Calculated properties

- NaVOF4 (P21/c): DFT-r2SCAN m_h* (∥ b) 5.9 m_e, hole effective mass along a direction 31° from [101] 9.9 m_e, hole effective mass along a direction 14° from [10−1] 29 m_e